DFT results

Q: What does DFT-PBEsol give for RbLaAu2Br6 [R3, rhombohedral]?
A: The conventional cell volume (hexagonal axes, 30 atoms) is 940.5 Å³ and the volume per atom is 31.35 Å³.

Task: estimate the DFT-HSE06 result for SrFeRhP2 [I-4m2, tetragonal].
Answer: conventional cell volume (Z = 2) 172.5 Å³

Q: What does PET-MAD-S 1.6 (machine-learned potential) give for Zn2SeTe [P3m1, trigonal]?
A: The conventional cell volume (4 atoms) is 102.5 Å³.

Q: What does MACE-MPA-0 (machine-learned potential) give for V2AlC MAX phase?
A: The conventional cell volume is 96.56 Å³ and the number of atoms in the cell is 8.